Computed values

Crystal & Symmetry & System & Functional & Result \\
\hline
CaNb$_{2}$O$_{4}$ (calcium niobium oxide) & Pbcm & neutral niobium monovacancy (V$_{\mathrm{Nb}}$), site 4d at 0.16 0.75 0.25, Nb-rich & r²SCAN & E$_{f}$ 3.66 eV \\
rhombohedral BS & - & - & rev-vdW-DF2 & ρ 2.61 g/cm³; energy relative to competing phases -59 meV atom⁻¹ \\